Simulation summary

- monoclinic CsVP2S7 (C2): r2SCAN largest spin moment within a sphere 1.70 μB
- F-43m NiMnSb(111) on P63/mmc BN(0001): r2SCAN+rVV10 with HSE06 band edges (remark: this method failed a lab check: a barrier's change between two metals on one substrate) electron barrier 1.42 eV, hole barrier 4.09 eV
- Sc4CoCu3 (P4/mmm), (110) surface, 4.5 Å film: HSE06 net moment 0.00 μB/atom
- Ti3Cu (P4/mmm): r2SCAN elastic constant (C11) 204 GPa, elastic constant (C12) 62.9 GPa, elastic constant (C13) 106 GPa, elastic constant (C33) 172 GPa, elastic constant (C44) 77.4 GPa, elastic constant (C66) 43.5 GPa
- monoclinic RbVO(P2O7) (P21/c), self-localized electron: r2SCAN trapping energy 0.77 eV, level below conduction band 1.59 eV, distortion energy 0.82 eV, hopping barrier 0.15 eV
- La2CeYTi2O10 (Pm): r2SCAN (remark: the magnetic order is undecided) largest atomic moment 0.90 μB, magnetisation 0.00 T
- orthorhombic Dy2Co2Al (Immm): r2SCAN quadrupole coupling size (Al) 8.67 MHz, highest NQR line (Al) 2.38 MHz
- monoclinic Au2CdSiSe3Te (Cm): HSE06 density 6.943 g/cm³, mean distance to the nearest neighbour 2.422 Å, lattice constant a 9.111 Å, lattice constant b 8.321 Å, lattice constant c 7.250 Å, β of the conventional cell 128.5 °
- cubic Ba2ZnTeO6 (Fm-3m), conduction electrons: r2SCAN with spin–orbit coupling Seebeck coefficient at 900 K (doping 1e+18 per cm³) -455 μV/K, Seebeck coefficient at 900 K (doping 1e+19 per cm³) -262 μV/K, Seebeck coefficient at 900 K (doping 1e+20 per cm³) -101 μV/K
- orthorhombic Ag2GeTeS2 (Imm2), p-type conduction: r2SCAN with spin–orbit coupling (remark: The undoped crystal's own electrons and holes change the coefficient by 10 μV/K or more up to 10¹⁸ per cm³ at 600 K and up to 10¹⁹ at 900 K, and the second set's often at heavier doping and lower temperature too. Those values, of which some even have their sign reversed, hang on the gap, and on giving electrons and holes the same relaxation time. r2SCAN usually makes a gap too narrow. HSE06 gives these bands a gap of 0.97 eV) Seebeck coefficient at 900 K (doping 1e+18 per cm³) -150 μV/K, Seebeck coefficient at 900 K (doping 1e+19 per cm³) 172 μV/K, Seebeck coefficient at 900 K (doping 1e+20 per cm³) 241 μV/K, Seebeck coefficient at 900 K (doping 1e+21 per cm³) 102 μV/K
- TiMo3Se4Te4 (P3m1), neutral Te-on-Se antisite (site 4 of 4), 36-atom cell, from the pure elements: rVV10 defect formation energy 0.69 eV
- BaSe(100)/YPtSb(100) interface: r2SCAN+rVV10 with HSE06 band edges valence offset (film less substrate) -2.65 eV, conduction offset (film less substrate) -0.629 eV